Computed values

Calculations on holes in Cu3VSe2S2 (Cmm2) with HSE06+SOC yield a Seebeck coefficient at 900 K (doping 1e+18 per cm³) of 706 μV/K, a Seebeck coefficient at 900 K (doping 1e+19 per cm³) of 508 μV/K, a Seebeck coefficient at 900 K (doping 1e+20 per cm³) of 318 μV/K and a Seebeck coefficient at 900 K (doping 1e+21 per cm³) of 147 μV/K.
With r2SCAN+rVV10, we obtain for TlNb12Te16 (Cm) a formation energy of -0.6 eV per atom.